Within r2SCAN+rVV10, Fm-3m Cu(111) on R-3m PtCoO2(0001) is found to have an interface separation energy of 5.00 J/m^2, a shortest interfacial contact distance of 2.40 Å and a ΔΦ (film relative to the substrate) of -0.28 eV.

Ti(0001) on top of MoN(10$\bar{1}$1) (δ-MoN structure) was studied in r2SCAN+rVV10 (remark: this method failed its lab check), where its work of interfacial separation per unit area equals 5.64 J/m^2, its W$_{adh}$ (upper limit 2 × metal surface energy) equals 4.81 J/m^2 and its contact angle θ equals 0 degrees.

Within r2SCAN+rVV10, the SrTiO$_{3}$(110) (Pm$\bar{3}$m)/ScAlN$_{2}$(010) (Pmc2$_{1}$) [wurtzite (10-10)] interface, fit 2 is found to have an interface separation energy of 1.48 J/m^2, a shortest interfacial contact distance of 1.94 Å and a dipole potential step across the interface of 0.479 eV.

Pm-3m ScPt(110) on I4/mcm CuAl2(110) was studied in r2SCAN+rVV10, where its interface separation energy equals 2.62 J/m^2, its shortest interfacial contact distance equals 2.46 Å and its ΔΦ (film relative to the substrate) equals -0.814 eV.

Within r2SCAN+rVV10, the Co(111) (Fm$\bar{3}$m)/PtTe(0001) (R$\bar{3}$m) interface is found to have an interface separation energy of 1.84 J/m^2, a shortest interfacial contact distance of 2.41 Å and a ΔΦ (film relative to the substrate) of 0.12 eV.

Within r2SCAN+rVV10, CuPd(110) on top of W$_{2}$C(101) (ζ-Fe2N structure) is found to have a work of interfacial separation per unit area of 3.67 J/m^2, a W$_{adh}$ (upper limit 2 × metal surface energy) of 3.67 J/m^2, a contact angle θ of 28 degrees and an interfacial distance of 1.80 Å.

Within r2SCAN+rVV10, P42/mnm MgF2(110) on Pnma YF3(010) is found to have an interface separation energy of 0.88 J/m^2, a shortest interfacial contact distance of 1.92 Å and a dipole potential step across the interface of 1.09 eV.

Within r2SCAN+rVV10, the In(110) (I4/mmm)/PdCoO$_{2}$(0001) (R$\bar{3}$m) interface, fit 2 is found to have an interface separation energy of 3.68 J/m^2, a shortest interfacial contact distance of 2.57 Å and a ΔΦ (film relative to the substrate) of -0.336 eV.

Pnma GdGaO3(001) on Fm-3m PoO2(110) was studied in r2SCAN+rVV10, where its interface separation energy equals 1.40 J/m^2, its shortest interfacial contact distance equals 2.28 Å and its dipole potential step across the interface equals 1.43 eV.

the Ag$_{2}$O(100) (Pn$\bar{3}$m)/SiS$_{2}$(110) (Ibam) interface was studied in r2SCAN+rVV10, where its interface separation energy equals 0.51 J/m^2, its shortest interfacial contact distance equals 2.41 Å and its dipole potential step across the interface equals 1.26 eV.

Within r2SCAN+rVV10, the Ag(110) (Fm$\bar{3}$m)/Li$_{3}$N(10$\bar{1}$0) (P6/mmm) interface (remark: this method failed a lab check: work of separation) is found to have an interface separation energy of 1.08 J/m^2.

Within r2SCAN+rVV10, the Nb$_{5}$N$_{6}$(0001) (P6$_{3}$/mcm)/BaAgP(0001) (P6$_{3}$/mmc) interface (remark: this method failed a lab check: work of separation) is found to have an interface separation energy of 1.63 J/m^2.

R-3m RbLaSe2(0001) on R-3m LaCuO2(01-12) was studied in r2SCAN+rVV10, where its interface separation energy equals 0.20 J/m^2, its shortest interfacial contact distance equals 2.85 Å and its dipole potential step across the interface equals -0.79 eV.

Within r2SCAN+rVV10, the ZrSiSe(001) (P4/nmm)/Sr$_{2}$GeSe$_{4}$(100) (Ama2) interface (remark: this method failed a lab check: work of separation) is found to have an interface separation energy of 0.326 J/m^2.

Within r2SCAN+rVV10, the PdCoO$_{2}$(01$\bar{1}$2) (R$\bar{3}$m)/SnSe(100) (Pnma) interface (remark: this method failed a lab check: work of separation) is found to have an interface separation energy of 0.72 J/m^2.

Within r2SCAN+rVV10, the MgS(100) (Fm$\bar{3}$m)/CaNb$_{2}$O$_{6}$(010) (Pbcn) interface is found to have an interface separation energy of 1.30 J/m^2, a shortest interfacial contact distance of 1.98 Å and a dipole potential step across the interface of -0.23 eV.